DFT results

BaAg$_{2}$O$_{2}$ (No. 164) was studied in r2SCAN meta-GGA, where its conventional cell volume (Z = 1) equals 86.30 Å³ and its volume per atom equals 17.26 Å³. thallium(I) orthovanadate (No. 44) was studied in r2SCAN meta-GGA, where its conventional cell volume (16 atoms) equals 314.6 Å³. Within r²SCAN+rVV10, Cs$_{2}$KAs (No. 194) is found to have a conventional cell volume of 342.9 Å³ and a number of formula units Z of 2. MgY$_{2}$Zn (No. 123) was studied in HSE06 hybrid DFT, where its conventional cell volume equals 102.0 Å³, its number of formula units Z equals 1 and its volume per atom equals 25.49 Å³.